Formula, Space group, Case, Method, Work function [eV]
Hf₂N₅Sc₂Sr(201) surface, "C2/m, monoclinic", -, r2SCAN, 2.18
InScY₁₄(101) surface, "P4/mmm, tetragonal", "top layer Y₇Sc, then Y₇In", r2SCAN, 3.52
GeZr₃(211) surface, "P4₂/n, tetragonal", -, r2SCAN+rVV10, 4.07
half-Heusler MgNiSb, F-43m, "(110) surface, ending in MgNiSb over MgNiSb", r2SCAN, 4.26
Rh₃Te₄(001) surface, "C2/m, monoclinic", "top layer Te, then Rh", r2SCAN, 5.14
As₄Hf₂Pd₄Ti(001) surface, "Pm, monoclinic", "top layer Hf, then As, Pd, Pd, As, Hf and Ti", r2SCAN, 3.94
AuPd₈Zn₂(100) surface, "C2/m, monoclinic", d_slab = 13.1 Å, r2SCAN, 4.75
ordered ScIn₀.₂₅Al₀.₇₅(010) surface, "Pmma, orthorhombic", "top layer 2 Sc, then 2 Al", r2SCAN, 3.08
BaNb₅O₈(001) surface, "P4/m, tetragonal", "top layer Nb₄O₄, then BaNbO₄", r2SCAN, 3.05
FePd₃(0001) surface, "P3̄m1, trigonal", -, r2SCAN, 4.84
AgCuLaY, -, "(110)-oriented film, approximately 8 Å thick, with Au on the outermost Ag sites", HSE06, 3.01
AlAu₄La₂Zn₃(001) surface, "P4̄m2, tetragonal", "top layer La, then Au", r2SCAN, 2.25